First-principles data

1. MoCrCo (space group Imma, no. 74): DFT (r2SCAN) shortest Cr–Cr distance 2.31 Å, first-neighbor distance r(Cr–Co) 2.37 Å, first-neighbor distance r(Mo–Co) 2.74 Å
2. CaNbF<sub>6</sub> (space group P-1, no. 2): DFT (r2SCAN) net spin moment 0.12 μB/atom
3. Tl3Ca2USe6 (space group C2/m, monoclinic), at 300 kelvin: r2SCAN+rVV10 phononic part of the thermal conductivity for heat flow along the crystallographic a axis 0.97 W m⁻¹ K⁻¹, κ<sub>lat</sub> (b axis) 0.93 W m⁻¹ K⁻¹, lattice thermal conductivity κ<sub>l</sub> in the c direction 0.83 W m⁻¹ K⁻¹
4. HfZr<sub>5</sub>C<sub>6</sub> (space group C2/m, no. 12): hybrid DFT (HSE06) computed electronic band gap 0.00 eV
5. InScB2N4 (space group I-42m): DFT (r2SCAN) (remark: doubtful) harmonic mean of the directional hole effective masses 1.722 m₀
6. LaRu<sub>2</sub>Zn<sub>3</sub> (space group P6/mmm, no. 191): DFT (r2SCAN) V<sub>zz</sub>(La) 13.1 ×10²¹ V/m², La quadrupolar asymmetry parameter η<sub>Q</sub> 0.00, La quadrupolar coupling constant C<sub>Q</sub> (absolute value) 65.2 MHz, maximum lanthanum nuclear quadrupole resonance (NQR) frequency 14.0 MHz, V<sub>zz</sub>(Ru) -5.37 ×10²¹ V/m², Ru quadrupolar asymmetry parameter η<sub>Q</sub> 0.00
7. Ca<sub>3</sub>Mn<sub>2</sub>P<sub>4</sub> (space group C2/m, no. 12): hybrid DFT (HSE06) computed electronic band gap 0.30 eV
8. TlCdCrCl<sub>6</sub> (space group P312, no. 149), neutral Cd on the Cl site, 27-atom cell, from the pure elements: DFT (PBEsol) E<sub>f</sub> 2.89 eV